Simulation summary

Ti2CoSb (P21/m)
functional: PBEsol+DMFT
γel: 9.772 mJ/(mol K²)